Within r2SCAN+U, nickel dichromate (NiCr2O7) (P21/c, #14) (temperature: 300) (remark: without scattering by spins) is found to have a lattice thermal conductivity along the most conductive direction at 300 K (BTE, r2SCAN+U) of 2.02 W m⁻¹ K⁻¹, a κL along a at 300 K (BTE, r2SCAN+U) of 2.02 W m⁻¹ K⁻¹, a b-axis κL at 300 K from the phonon BTE with r2SCAN+U of 1.33 W m⁻¹ K⁻¹ and a phonon thermal conductivity in the c direction at 300 K from the BTE with r2SCAN+U force constants of 1.72 W m⁻¹ K⁻¹.